Calculated properties

* tetragonal dimanganese antimonide in P4/nmm, #129: DFT-LDA unit cell volume (6 atoms) 85.92 Å³